{"compound": "SnSiO4", "space_group": "P21", "method": "DFT (PBE)", "conventional cell volume [Å³]": 223.6, "number of atoms in the cell": 12, "volume per atom [Å³]": 18.64}
{"compound": "Na3AgSb4Se7S", "space_group": "Cm", "method": "PET-OMat-S (machine-learned potential)", "unit cell volume (32 atoms) [Å³]": 837.8}